First-principles data

We ran r²SCAN shifted to the HSE06 gap on Cs2GeTe3O12 in R-3m and found that its refractive index at 589 nm (across c) is 1.92 and its refractive index at 589 nm (along c) is 1.97.